{"formula": "Pr3Th5As8", "sg": "R-3m", "case": "sulfur in an interstitial position (S_i)", "xc": "r²SCAN+rVV10", "remark": "sensitive to the k-mesh", "E_b of one added S atom [eV]": 0.00}